At the HSE06 hybrid DFT level, Mn2Ge (P63/mmc) (no spin) (remark: doubtful: it includes the strain energy of another functional's geometry) shows an E − E_FM (FM-initialized reference) of 1999 meV per Mn atom.